Formula, Space group, Method, Unit cell volume (Z = 1) [Å³]
PbSn₂C₃, "P3m1, trigonal", PBE+D3, 102.5